Crystal & Space group & Case & experimental value & Method & Result \\
\hline
VAgSb & P4/nmm & - & - & r2SCAN meta-GGA & net spin moment 0.00 μ_B/atom \\
La3Y3ScSe8 & R-3m & - & - & r2SCAN+rVV10 & mean atoms-in-molecules (AIM) charge on La 1.57 e; mean atoms-in-molecules (AIM) charge on Y 1.80 e; mean atoms-in-molecules (AIM) charge on Sc 1.70 e; mean atoms-in-molecules (AIM) charge on Se -1.47 e \\
GaScO3 & R3c, rhombohedral & - & - & MACE-MPA-0 (machine-learned potential) & G_Hill 75.16 GPa; E_VRH 196.3 GPa; c11 303.6 GPa; c12 149.8 GPa; c13 99.68 GPa; c33 237.5 GPa \\
ordered In0.5Ga0.5S & Pnma, orthorhombic & (001)-oriented surface & - & r2SCAN+rVV10 & surface formation energy 0.68 J m-2 \\
YSc2Ag & Pnma, orthorhombic & - & - & r2SCAN meta-GGA & ratio of absorption cross-section to particle volume for a small sphere suspended in water at wavelengths of 400 to 700 nm 24 μm²/μm³; ratio of absorption cross-section to particle volume for a small sphere suspended in water at wavelengths of 700 to 1350 nm 5.6 μm²/μm³ \\
Sc2O2S & Fddd, orthorhombic & - & Sc2O2S (hexagonal, P63/mmc): formation enthalpy = -1828 kJ/mol (298 K) & r2SCAN meta-GGA & formation energy from the elements -3.26 eV/atom \\
ScNbNi14 & P4/mmm & - & - & r2SCAN meta-GGA & Ni–Ni nearest-neighbor distance 2.45 Å; Nb–Ni nearest-neighbor distance 2.53 Å; Sc–Ni nearest-neighbor distance 2.53 Å \\
C14H11N3S2 & P-1, triclinic & - & - & r2SCAN+rVV10 & electron effective mass m* 4.60 mₑ \\